DFT results

| Formula | Symmetry | System | Theory | Remark | Result |
|---|---|---|---|---|---|
| Mg2N6Ta2Ti | C2/m | - | DFT-r2SCAN | - | bulk elastic modulus 184 GPa |
| Ag5S4Sb | Cmc21 | V_S center, 4a site, fractional coordinates 0, 0.03, 0.65, growth limit where the defect forms most readily | r2SCAN with HSE06 band edges | further charges may be stable; From another starting structure this defect rearranged the whole cell, so a lower form exists, its energies are upper limits, and its levels may be wrong | defect formation enthalpy with the Fermi energy at midgap 0.93 eV |
| TiSi2O6 | Pbca | - | DFT-r2SCAN | - | ΔEf -3.07 eV/atom |
| KOH·4H2O | P21/c | - | r2SCAN+rVV10 | - | E above hull 0.0 meV/atom; cohesive energy per atom 3.60 eV/atom; calculated density 1.62 g/cc |
| EuFI | P4/nmm | - | DFT-HSE06 | - | calculated minimum vertical gap between the valence and conduction bands 3.38 eV; calculated band gap with SOC 3.08 eV |
| AsGe2Zr5 | I4/mcm | - | DFT-r2SCAN | - | EFG tensor eigenvalue Vzz for Ge 9.02 ×10²¹ V/m²; Ge quadrupolar asymmetry parameter ηQ 0.68; abs(CQ) for Ge 42.8 MHz; maximum germanium nuclear quadrupole resonance (NQR) frequency 6.85 MHz; EFG tensor eigenvalue Vzz for As 3.94 ×10²¹ V/m²; As quadrupolar asymmetry parameter ηQ 0.00 |
| Bi2F12Mg | P-1 | - | r2SCAN+rVV10 | - | electron band mass 0.99 m0 |
| Al6Nb | C2/m | - | r2SCAN+SOC | - | near-Fermi-level density of states (DOS, window half-width ≈ 0.2 eV) 0.457 states/eV per atom |